Simulation summary

When KZnScTe₃ in Cmcm is calculated with r2SCAN, the cell volume V (Z = 4) is 753.8 Å³ and the volume per atom is 31.41 Å³.